Formula	Space group	Functional	Result
ErGa3	Pm-3m	r2SCAN	interband ε2 (3 eV) 14; interband ε2 (5 eV) 6.3
A15 Cr	-	r2SCAN	interband ε2 (3 eV) 29; interband ε2 (5 eV) 7.0
Na2Tl7	P-31m, no. 162	r2SCAN	interband ε2 (3 eV) 6.3; interband ε2 (5 eV) 2.9
Y4GaS3	I4/mmm	r2SCAN	interband ε2 (0.5 eV) 22; interband ε2 (0.75 eV) 14; interband ε2 (1 eV) 15; interband ε2 (1.25 eV) 17; interband ε2 (1.5 eV) 14; interband ε2 (2 eV) 11
As3BiLa6P2	C2/m, no. 12	r²SCAN+rVV10	interband ε2 (3 eV) 8.9; interband ε2 (5 eV) 7.9
MnPdGe	P-62m	r2SCAN	interband ε2 (3 eV) 13; interband ε2 (5 eV) 8.1
Co2PdSe6	C2/m	r²SCAN+rVV10	interband ε2 (0.5 eV) 19; interband ε2 (0.75 eV) 16; interband ε2 (1 eV) 19; interband ε2 (1.25 eV) 26; interband ε2 (1.5 eV) 23; interband ε2 (2 eV) 18
AlAu2Zr	Fm-3m, no. 225	r2SCAN	interband ε2 (3 eV) 12; interband ε2 (5 eV) 8.6
Al2Ca3Ge2	C2/m, no. 12	r2SCAN	interband ε2 (0.5 eV) 7.3; interband ε2 (0.75 eV) 10; interband ε2 (1 eV) 14; interband ε2 (1.25 eV) 13; interband ε2 (1.5 eV) 17; interband ε2 (2 eV) 14
Al5MnSc	P4/mmm, no. 123	r2SCAN	interband ε2 (3 eV) 15; interband ε2 (5 eV) 10
Eu2P3Zn2	C2/m, no. 12	r2SCAN	interband ε2 (3 eV) 10; interband ε2 (5 eV) 12
P2Pd7Sn	I4/mmm, no. 139	r2SCAN	interband ε2 (0.5 eV) 36; interband ε2 (0.75 eV) 34; interband ε2 (1 eV) 48; interband ε2 (1.25 eV) 29; interband ε2 (1.5 eV) 25; interband ε2 (2 eV) 16
Ta2PdSe4S2	C2/m	r²SCAN+rVV10	interband ε2 (0.5 eV) 5.7; interband ε2 (0.75 eV) 3.8; interband ε2 (1 eV) 7.7; interband ε2 (1.25 eV) 5.4; interband ε2 (1.5 eV) 6.1; interband ε2 (2 eV) 8.0
Pt3Sc5	P6_3/mcm, no. 193	r2SCAN	interband ε2 (0.5 eV) 84; interband ε2 (0.75 eV) 60; interband ε2 (1 eV) 33; interband ε2 (1.25 eV) 27; interband ε2 (1.5 eV) 32; interband ε2 (2 eV) 18
Zr2CdIn	Cmmm	r2SCAN	interband ε2 (3 eV) 14; interband ε2 (5 eV) 9.5
Ag3O	P-31m, no. 162	r2SCAN	interband ε2 (0.5 eV) 3.3; interband ε2 (0.75 eV) 4.3; interband ε2 (1 eV) 8.7; interband ε2 (1.25 eV) 12; interband ε2 (1.5 eV) 13; interband ε2 (2 eV) 11
Ga3InSn3	R-3, no. 148	r2SCAN	interband ε2 (0.5 eV) 229; interband ε2 (0.75 eV) 122; interband ε2 (1 eV) 85; interband ε2 (1.25 eV) 64; interband ε2 (1.5 eV) 51; interband ε2 (2 eV) 29
Ga2Mg3	R-3c, no. 167	r2SCAN	interband ε2 (3 eV) 11; interband ε2 (5 eV) 2.2
CaGa5Ir	P4/mmm, no. 123	r2SCAN	interband ε2 (0.5 eV) 29; interband ε2 (0.75 eV) 33; interband ε2 (1 eV) 31; interband ε2 (1.25 eV) 35; interband ε2 (1.5 eV) 35; interband ε2 (2 eV) 26
ZrZnGaAl	Pmmm	r2SCAN	interband ε2 (3 eV) 22; interband ε2 (5 eV) 14
MgPd8Sb2	Immm, no. 71	r2SCAN	interband ε2 (3 eV) 8.7; interband ε2 (5 eV) 5.8
HfNiAl2	P4/mmm	r2SCAN	interband ε2 (0.5 eV) 30; interband ε2 (0.75 eV) 38; interband ε2 (1 eV) 33; interband ε2 (1.25 eV) 29; interband ε2 (1.5 eV) 24; interband ε2 (2 eV) 18
P2Pd8Te	C2/m, no. 12	r2SCAN	interband ε2 (0.5 eV) 86; interband ε2 (0.75 eV) 54; interband ε2 (1 eV) 38; interband ε2 (1.25 eV) 30; interband ε2 (1.5 eV) 25; interband ε2 (2 eV) 14
Ho5In3	I4/mcm, no. 140	r2SCAN	interband ε2 (0.5 eV) 39; interband ε2 (0.75 eV) 39; interband ε2 (1 eV) 40; interband ε2 (1.25 eV) 33; interband ε2 (1.5 eV) 22; interband ε2 (2 eV) 15